DFT results

* C3Nb2V2 (C2/m, #12): r²SCAN total spin moment 0.00 μB per formula unit
* In2NaSn (P4/mmm, #123): GGA-PBE total spin moment 0.00 μB per formula unit
* CrCuN2Rb (P-4m2, #115): GGA-PBE (remark: another spin order may be lower) total magnetic moment 1.99 μB per formula unit
* CoFe2Mn (P4/mmm, #123): LDA (remark: other calculations of this phase find no net moment) magnetic moment 6.54 μB/formula unit
* argentous oxide (Ag2O) (Fm-3m, #225): r²SCAN net moment per formula unit 0.00 μB
* Co3IrN (Pm-3m, #221): HSE12 net magnetic moment per formula unit 6.96 μB
* AsO4Ta (I-4, #82): r²SCAN magnetic moment 0.00 μB/formula unit
* LuMnO4Rb2 (P-1, #2): r2SCAN+U+rVV10 magnetic moment per formula unit 0.00 μB
* Ag12Cd5Se12SiSn5TcTe12 (C2, #5): r2SCAN+rVV10 total magnetic moment per formula unit 0.00 μB
* BeTa (Cmcm, #63): r²SCAN total spin moment 0.00 μB per formula unit
* InTe3Tl4 (I4/mcm, #140): r2SCAN+rVV10 total spin moment 0.00 μB/formula unit
* As2CrO7 (P-1, #2): r2SCAN+U magnetic moment 2.0 μB/formula unit
* C3Nb4Pb2 (P-3m1, #164): r2SCAN+rVV10 total spin moment 0.00 μB/formula unit
* Rb2AlPu3O12 (R-3m): r²SCAN magnetic moment 5.00 μB per formula unit
* As2Se2Te (P2_1/c, #14): r2SCAN+rVV10 net magnetic moment 0.00 μB/formula unit
* Cu3O5SbSr (C2/c, #15): r²SCAN magnetic moment 0.00 μB per formula unit
* Au3Pd12Ti (P4/mmm, #123): r²SCAN magnetic moment per formula unit 0.8 μB
* O6RuTi2 (Pmn2_1, #31): r²SCAN magnetic moment 0.00 μB per formula unit
* D03 triiron aluminide: MVS magnetic moment 7.38 μB per formula unit
* Co2Ni3Ag (P4/mmm): GGA-PBEsol (remark: another spin order may be lower) net magnetic moment per formula unit 5.23 μB
* niobium monotelluride (NbTe) (P-6m2, #187): r2SCAN+rVV10 magnetic moment 0.00 μB/formula unit
* VFeAs2 (P21/m): r²SCAN total spin moment 0.00 μB per formula unit
* F4NaRh (Cmmm, #65): r2SCAN+rVV10 net magnetic moment 0.00 μB per formula unit
* Ca3Mg (P4/mmm, #123): r²SCAN magnetic moment 0.00 μB per formula unit